Calculated properties

Formula, Symmetry, Case, expt., Method, Remark, Result
hexagonal SrAg5 (10-10)/tetragonal barium molybdate (101), -, -, -, r²SCAN+rVV10 with HSE06 band edges, this method failed a lab check: a barrier's change between two metals on one substrate, Schottky barrier Φn 0.332 eV; Schottky barrier Φp 5.19 eV
rhombohedral KNdS2 (10-14) covered by fcc aluminum (100), -, -, -, r²SCAN+rVV10, this method failed a lab check: work of separation, work of separation 0.60 J m⁻²
ordered Al0.5Ga0.5N, P3m1, uniaxially strained by -2.4% along [11-20], -, HSE06, -, atomic volume 10.7 Å³/atom
BaIn2Te2Se2, Cccm, -, -, r²SCAN+rVV10, -, frequency-pressure slope of the highest phonon mode 5.1 cm-1/GPa; −d ln ω_max/d ln V 0.60; minimum mode Grüneisen parameter for frequencies at or above 50 cm-1 -0.5; B0 27 GPa
AlRuVO5, P2/c, -, -, r²SCAN+U, -, heat of formation -2.30 eV per atom
SrPtF6, R-3m, -, -, r2SCAN, -, effective mass of electrons in the (001) plane 3.8 m_0; me*[001] 1.3 m_0
MnFeSi5, Cmmm, -, -, r2SCAN, -, theoretical density 4.56 g/cm3; energy relative to competing phases 71 meV/atom; cohesive energy of the solid 4.61 eV per atom; D(EF) 0.20 per eV per atom
CuMoO4-III, P-1, -, -, r2SCAN, -, 44 component of the elastic stiffness tensor in Voigt notation 72.4 GPa; 55 component of the elastic stiffness tensor in Voigt notation 62.1 GPa; 66 component of the elastic stiffness tensor in Voigt notation 70.2 GPa; 14 component of the elastic stiffness tensor in Voigt notation -4.8 GPa; 15 component of the elastic stiffness tensor in Voigt notation -58.4 GPa; 16 component of the elastic stiffness tensor in Voigt notation -33.3 GPa
Sr3Mn2N4, Pnna, -, -, r2SCAN, -, 3d orbital population per Mn atom (occupied states) 5.3; occupied Mn 3d band centre relative to the VBM -3.09 eV; 2p orbital population per N atom (occupied states) 4.5; occupied N 2p band centre relative to the VBM -3.65 eV
HfZrCO, R3m, -, -, r2SCAN, -, C_abs/V of a small sphere in water (400–700 nm) 38 μm²/μm³; C_abs/V of a small sphere in water (700–1350 nm) 3.0 μm²/μm³
Y4Ti3O12, P-1, -, -, r2SCAN, -, formation energy relative to the convex hull 57 meV/atom; cohesive energy of the solid 7.04 eV per atom; theoretical density 4.79 g/cm3
SrSnV2O8, C2/c, "missing vanadium atom, under the most favorable growth conditions for the defect", -, r²SCAN with HSE06 band edges, -, formation energy E_f of the defect with charge -4 for a Fermi level at the top of the valence band 20.61 eV; formation energy E_f of the defect with charge -5 for a Fermi level at the top of the valence band 24.38 eV
Mg7Si8O22(O2), C2/m, -, -, r2SCAN, -, shear modulus 49.0 GPa; elastic modulus (E) 125 GPa; ν 0.28; theoretical density 2.86 g/cm3; K 89.2 GPa; universal anisotropy factor AU 1.5
AlPS4, P-42c, -, -, r²SCAN+rVV10, -, bulk-to-shear modulus ratio 1.82; longitudinal acoustic velocity 4.02 km/s; vt 2.26 km/s; average sound velocity 2.52 km/s; Debye temperature θD 259 K; theoretical minimum κL 0.57 W/m-K
CaBiUO2, I4mm, -, -, r2SCAN, -, magnetic moment per atom 0.39 μ_B/atom
"spinel zinc thioaluminate (100)/rhombohedral boron (01-12), lattice match 2", -, -, -, r²SCAN+rVV10 with HSE06 band edges, -, VBO (ZnAl2S4 − B) -1.46 eV; CBO (ZnAl2S4 − B) -0.0974 eV
Cs(NH3)NH2, Pnma, -, -, r²SCAN with HSE06 band edges, only lower bounds, Fermi-level limit for hole doping measured upward from the top of the valence band 2.06 eV; EC − EF at the n-type dopability limit 0.40 eV
Ag3GeI2F6, C2/m, -, -, r2SCAN, -, reflectivity (450 nm) 8 %; reflectivity (550 nm) 6 %; reflectivity (633 nm) 7 %; reflectivity (650 nm) 7 %
RbHg(HF2)F4, P-1, -, -, r²SCAN shifted to the HSE06 gap, -, refractive index at 589 nm at 37° to the c axis 1.42; real part of the refractive index at 589 nm with the electric field 34° off the b axis 1.87; principal refractive index at 589 nm (35° from a) 1.95
Nb2CuAl3, R-3m, -, -, HSE06, -, elastic modulus C44 123.2 GPa; ν_VRH 0.190; vL (polycrystal) 7.357 km/s; polycrystalline shear wave velocity 4.550 km/s; θD^el 605.0 K
(110) ordered Zr0.5Ti0.5N surface, P4/mmm, -, -, r2SCAN, "on (110), N next to Zr, H to N", dissociative chemisorption energy of NH3 with fragments on neighbouring sites at the r²SCAN level -0.27 eV
libethenite-type Co2(PO4)(OH), -, -, -, r²SCAN+U, -, atomic volume 11.2 Å³/atom
Y6C3Te2, C2/m, -, -, r2SCAN, -, partial DOS of Y 4d states at EF per eV and Y atom 0.48; partial DOS of C 2p states at EF per eV and C atom 0.037; partial DOS of Te 5s states at EF per eV and Te atom 0.002; partial DOS of Te 5p states at EF per eV and Te atom 0.039
Ba3Hf2O5S2, I4/mmm, at 600 K, -, r2SCAN, -, force from third-order IFCs as % of that from second-order IFCs at classical thermal displacements 20; percentage contribution of four-phonon processes to the scattering of heat-carrying phonons 17; percentage of κ_lat carried by phonon coherences 15
L12 FeNi3, -, -, -, r2SCAN, -, theoretical Eg 0.00 eV
cubic indium arsenide (110)/rhombohedral MgPSe3 (0001), -, -, -, r²SCAN+rVV10 with HSE06 band edges, -, VBO (InAs − MgPSe3) 1.51 eV; CBO (InAs − MgPSe3) -1.20 eV
(11-20) CaPdCuZn surface, R3m, 8.5 Å thick, -, r2SCAN, -, surface energy per unit area 1.11 J m⁻²
LaAg3Se3, R-3, -, -, r²SCAN+rVV10, -, lattice vibrational free energy at 50 K 18 meV/atom; lattice vibrational free energy at 100 K 10 meV/atom; lattice vibrational free energy at 200 K -20 meV/atom; lattice vibrational free energy at 298 K -62 meV/atom; lattice vibrational free energy at 600 K -235 meV/atom; lattice vibrational free energy at 1000 K -524 meV/atom
Y4Pd2ZnGa, R-3m, -, -, r2SCAN, -, compression modulus 81 GPa
9R-ZnS, -, -, "ZnS (cubic, F-43m): shear modulus = 33 GPa (polycrystal, 293 K, isotropic average from single-crystal data); ZnS (phase not stated): Young's modulus = 74.5 GPa (FLIR grade)", r2SCAN, -, G_VRH 35.43 GPa; isotropic Young's modulus in the Voigt–Reuss–Hill (VRH) scheme 92.37 GPa; elastic modulus C11 129.2 GPa; elastic modulus C12 58.79 GPa; elastic modulus C13 44.98 GPa
SrCa3Ni, P-1, -, -, r²SCAN+rVV10, -, compression modulus 20 GPa
MnRu4Pb3, I4/mmm, -0.8% biaxial strain in the (001) plane, -, r2SCAN, -, density of states N(E) averaged over approximately EF ± 0.4 eV 0.607 states/eV per atom; largest local spin magnetic moment μ_spin 4.051 μ_B; strain-induced change in total energy 1.962 meV/atom; mean biaxial stress (tension positive) -2.237 GPa